First-principles data

Task: estimate the a learned potential, harmonic, at constant volume, on a structure that the potential relaxed and DFT didn't result for perovskite CdVO3 in Pnma.
Answer: harmonic phonon heat capacity at 298 K calculated with a machine-learned potential 98.0 J/(mol K)